Computed values

Task: estimate the DFT (r2SCAN) result for Pd7InAs2Te2 [I4/mmm].
Answer: interband ε2 (0.5 eV) 35, interband ε2 (0.75 eV) 32, interband ε2 (1 eV) 52, interband ε2 (1.25 eV) 56, interband ε2 (1.5 eV) 33 and interband ε2 (2 eV) 22

Task: estimate the DFT (r2SCAN) result for LiEu2H4 [I4/mmm].
Answer: interband ε2 (3 eV) 3.5 and interband ε2 (5 eV) 3.7

Task: estimate the DFT (r2SCAN) result for Zr3C2 [P-3m1].
Answer: interband ε2 (3 eV) 13 and interband ε2 (5 eV) 8.6

Task: estimate the DFT (r2SCAN) result for SrAu2Sn2 [I4/mmm].
Answer: interband ε2 (0.5 eV) 32, interband ε2 (0.75 eV) 29, interband ε2 (1 eV) 28, interband ε2 (1.25 eV) 23, interband ε2 (1.5 eV) 22 and interband ε2 (2 eV) 7.5